DFT results

At the DFT-r2SCAN level, AgSrF₄ in C2/m shows an E_hull of 26 meV/atom, a cohesion energy of 4.14 eV per atom and a ρ of 4.85 g/cm³.

According to DFT-PBEsol, TaTiC in I4₁md has an enthalpy of formation of -0.64 eV per atom.

At the optB86b-vdW level, the B20 AlPt(001) surface (9.7 Å thin film) shows an electronic DOS in a window of about ±0.2 eV centered on the Fermi energy of 0.295 states/eV per atom.

According to OFR2, Fe₂Ge₃ in P4̄c2 has a theoretical band gap of 0.23 eV.

According to DFT-r2SCAN, PtYGe in P6̄m2 has a colour parameter L* of 77, a CIE a* of -6, a CIELAB yellow-blue coordinate b* of 13 and a C* value in CIELAB color space of 14.

According to DFT-HSE06, RhNi₂Ag₃O₆ in C2/m has a largest sphere-integrated Ni moment magnitude of 1.57 μB, a largest sphere-integrated Rh moment magnitude of 0.61 μB and a largest sphere-integrated Ag moment magnitude of 0.12 μB.

According to DFT-r2SCAN, Ga₂ZnAg₃ in Pmmn has an optical reflectivity R at 450 nm of 73 %, an optical reflectivity R at 550 nm of 75 %, an optical reflectivity R at 633 nm of 78 % and an optical reflectivity R at 650 nm of 77 %.

At the DFT-r2SCAN level, AlPt₉Zr₂ in P4/mmm shows a Zr-4d N(E_F) per eV per Zr atom of 0.075, a Pt-5d N(E_F) per eV per Pt atom of 0.37 and an Al-3p N(E_F) per eV per Al atom of 0.055.

According to r²SCAN with HSE06 band edges, a Si-on-Be antisite in Be₂Si₂As₃P in C2 (optimal growth conditions for forming the defect) (remark: further charges may be stable) has a defect formation energy at the valence band maximum (q = +2) of -0.43 eV, a defect formation energy at the valence band maximum (q = +1) of 0.96 eV and a defect formation energy at the valence band maximum (q = 0) of 2.39 eV.

According to r²SCAN+rVV10 with HSE06 band edges, Nb(100) [Im3̄m] on a Ba₃Nb₂O₈(011̄2) [R3̄m] substrate (remark: this method failed a lab check: a barrier's change between two metals on one substrate) has a Φ_Bn of 1.67 eV and a Φ_Bp of 4.52 eV.

According to DFT-r2SCAN, BiRh₃Te in Pmc2₁ has a Rh-4d N(E_F) per eV per Rh atom of 0.71, a Bi-6s N(E_F) per eV per Bi atom of 0.074, a Bi-6p N(E_F) per eV per Bi atom of 0.30, a Te-5s N(E_F) per eV per Te atom of 0.063 and a Te-5p N(E_F) per eV per Te atom of 0.34.

At the DFT-r2SCAN level, Ga₃Ag₄MgBa₂ in P4̄m2 shows an elastic shear modulus of 9.9 GPa, a tensile modulus of 27.8 GPa, a Poisson's ratio σ of 0.41, a ρ of 6.49 g/cm³, an incompressibility K of 49.3 GPa and a universal anisotropy index A^U of 5.2.

According to r²SCAN+U+rVV10, NiAgK₂Br₆ in I4/m has a worst-axis ρ_0λ of 326 ×10⁻¹⁶ Ω m² and a spin polarisation of the current of 100 %.

At the DFT-HSE06 level, Na₃CmCl₆ in R3 shows a theoretical smallest direct gap of 6.47 eV and a theoretical E_gap with SO coupling of 5.75 eV.

At the DFT-r2SCAN level, Sn₂Sc₂Y₂N in I4/mmm shows a total spin moment (SOC included) of 0.93 μB per formula unit.

At the DFT-r2SCAN level, BiFeCl4 in P4/nnc shows a ρ of 3.89 g/cm³, a decomposition energy (negative if stable) of 31 meV/atom and a cohesion energy of 3.05 eV per atom.

At the rVV10 level, C5H10N2O7P2 in P-1 (at 4 GPa) (remark: doubtful) shows an electron effective mass m* of 3.90 m_0.

At the DFT-r2SCAN level, PtNb₆Ge in Pm3̄ shows a Nb-4d N(E_F) per eV per Nb atom of 1.30, a Pt-5d N(E_F) per eV per Pt atom of 0.60, a Ge-4s N(E_F) per eV per Ge atom of 0.039 and a Ge-4p N(E_F) per eV per Ge atom of 0.28.

According to DFT-r2SCAN, SnRh₅B₂ in Immm has an interband ε_2 at 3 eV of 15 and an interband ε_2 at 5 eV of 10.

According to r²SCAN+rVV10, In₄Co in Im3̄m has an elastic shear modulus of 33 GPa and a tensile modulus of 86 GPa.

According to DD-RSH-CAM, a F-for-Se substitution in ordered ZnSe₀.₅S₀.₅ in R3m has an ε(1+/1-) − E_v of 2.57 eV and an E_c − ε(1+/1-) of 0.66 eV.

According to DFT-r2SCAN, Al₃Pt₂Ir in P4/mmm has an Ir 5d orbital occupancy per atom of 8.2, an occupied Ir 5d band centre relative to E_F of -3.80 eV, a Pt 5d orbital occupancy per atom of 9.1, an occupied Pt 5d band centre relative to E_F of -4.57 eV, an Al 3p orbital occupancy per atom of 2.2 and an occupied Al 3p band centre relative to E_F of -5.41 eV.

According to DFT (LDA), TaZrSr₂O₆ in Fm3̄m (uniaxial [110] strain of -1.5%) has an electronic DOS in a window of about ±0.2 eV centered on the Fermi energy of 0.189 states/eV per atom.

According to DFT-r2SCAN, Pt₉Mg₂Sc in P4/mmm has a spectral position of the reflectivity minimum of 610 nm and a R at the reflectance dip of 54 %.